Calculated properties

At the r²SCAN level, Y2AgIn (No. 225) shows a Fermi-level density of states of 0.60 per eV per atom.
According to r²SCAN, LaNiP (No. 109) has a bare Drude plasma energy of 1.86 eV, a smallest principal Drude plasma energy ħω_p of 1.72 eV, a lowest volume plasmon energy E_p of 14.50 eV, an α_s (opaque sample) of 53 %, a VLT (10 nm film) of 30 % and a spectral width of the hyperbolic regime of 0.00 eV.